{"compound": "NbCrLiO₄", "space_group": "P4₃22, No. 95", "method": "HSE03", "remark": "another spin order may be lower", "magnetic moment [μB per formula unit]": 3.99}